DFT results

- Nb2Rh3 [Immm, #71]: DFT-r2SCAN cell volume (10 atoms) 153.8 Å³
- MgCdHg2Se4 [I-42m, #121]: PBE0 cell volume 455.7 Å³, number of formula units Z 2
- CSi7 [P-4m2]: DFT-PBEsol cell volume (8 atoms) 138.1 Å³
- tellurium (Te) [Pmc21, #26]: DFT-PBE cell volume 133.2 Å³, number of atoms in the cell 4